First-principles data

rock salt SnTe (Fm-3m, no. 225); HSE06+SOC; intrinsic thermopower at 300 K with a scattering rate proportional to the density of states: 139 μV/K; intrinsic thermopower at 600 K with a scattering rate proportional to the density of states: 96 μV/K; intrinsic thermopower at 900 K with a scattering rate proportional to the density of states: 77 μV/K
O1-NiO2 (P-3m1); r²SCAN+U+SOC (remark: The undoped crystal's own electrons and holes change the coefficient by 10 μV/K or more up to 10¹⁸ per cm³ at 900 K, and the second set's often at heavier doping and lower temperature too. Those values hang on the gap, and on giving electrons and holes the same relaxation time. HSE06 gives these bands a gap of 2.49 eV); intrinsic thermopower at 900 K with a scattering rate proportional to the density of states: -690 μV/K
monoclinic SiAs; r²SCAN+SOC (remark: The undoped crystal's own electrons and holes change the coefficient by 10 μV/K or more up to 10¹⁸ per cm³ at 900 K, and the second set's often at heavier doping and lower temperature too. Those values hang on the gap, and on giving electrons and holes the same relaxation time. r2SCAN usually makes a gap too narrow. HSE06 gives these bands a gap of 1.52 eV); intrinsic thermopower at 600 K with a scattering rate proportional to the density of states: -325 μV/K
AgMgGaSe3 (Cm, no. 8); HSE06+SOC; intrinsic thermopower at 900 K with a scattering rate proportional to the density of states: -706 μV/K
MgZrPt2Sb2 (I-42d, no. 122); HSE06+SOC; intrinsic thermopower at 300 K with a scattering rate proportional to the density of states: -174 μV/K; intrinsic thermopower at 600 K with a scattering rate proportional to the density of states: -69 μV/K; intrinsic thermopower at 900 K with a scattering rate proportional to the density of states: 7 μV/K
BiCuZrS4 (Imma, no. 74); HSE06+SOC; intrinsic thermopower at 600 K with a scattering rate proportional to the density of states: -432 μV/K; intrinsic thermopower at 900 K with a scattering rate proportional to the density of states: -313 μV/K
AgGaSnTe4 (I-4); r²SCAN+SOC (remark: The undoped crystal's own electrons and holes change the coefficient by 10 μV/K or more up to 10¹⁹ per cm³ at 900 K, and the second set's often at heavier doping and lower temperature too. Those values hang on the gap, and on giving electrons and holes the same relaxation time. r2SCAN usually makes a gap too narrow. HSE06 gives these bands a gap of 0.96 eV); intrinsic thermopower at 300 K with a scattering rate proportional to the density of states: 536 μV/K; intrinsic thermopower at 600 K with a scattering rate proportional to the density of states: 96 μV/K; intrinsic thermopower at 900 K with a scattering rate proportional to the density of states: -3 μV/K
CdGaSbSe (R3m); r²SCAN+SOC (remark: The undoped crystal's own electrons and holes change the coefficient by 10 μV/K or more up to 10¹⁸ per cm³ at 600 K and up to 10¹⁸ at 900 K, and the second set's often at heavier doping and lower temperature too. Those values hang on the gap, and on giving electrons and holes the same relaxation time. r2SCAN usually makes a gap too narrow. HSE06 gives these bands a gap of 0.74 eV); intrinsic thermopower at 300 K with a scattering rate proportional to the density of states: -691 μV/K; intrinsic thermopower at 600 K with a scattering rate proportional to the density of states: -370 μV/K; intrinsic thermopower at 900 K with a scattering rate proportional to the density of states: -254 μV/K
ZnWN2 (P63mc); HSE06+SOC; intrinsic thermopower at 300 K with a scattering rate proportional to the density of states: 267 μV/K; intrinsic thermopower at 600 K with a scattering rate proportional to the density of states: 193 μV/K; intrinsic thermopower at 900 K with a scattering rate proportional to the density of states: 155 μV/K
Bi4Te3Se3 (Cm); r²SCAN+SOC (remark: The undoped crystal's own electrons and holes change the coefficient by 10 μV/K or more up to 10¹⁸ per cm³ at 300 K, up to 10¹⁹ at 600 K and up to 10²⁰ at 900 K, and the second set's often at heavier doping and lower temperature too. Those values, of which some even have their sign reversed, hang on the gap, and on giving electrons and holes the same relaxation time. r2SCAN usually makes a gap too narrow. HSE06 gives these bands a gap of 0.21 eV); intrinsic thermopower at 300 K with a scattering rate proportional to the density of states: -267 μV/K; intrinsic thermopower at 600 K with a scattering rate proportional to the density of states: -176 μV/K; intrinsic thermopower at 900 K with a scattering rate proportional to the density of states: -139 μV/K
RuSi2 (Cmce, no. 64); r²SCAN+SOC (remark: The undoped crystal's own electrons and holes change the coefficient by 10 μV/K or more up to 10¹⁸ per cm³ at 900 K, and the second set's often at heavier doping and lower temperature too. Those values hang on the gap, and on giving electrons and holes the same relaxation time. HSE06 gives these bands a gap of 1.13 eV); intrinsic thermopower at 600 K with a scattering rate proportional to the density of states: 629 μV/K; intrinsic thermopower at 900 K with a scattering rate proportional to the density of states: 397 μV/K
MgCd2Se3 (Imm2, no. 44); r²SCAN+SOC; intrinsic thermopower at 900 K with a scattering rate proportional to the density of states: -913 μV/K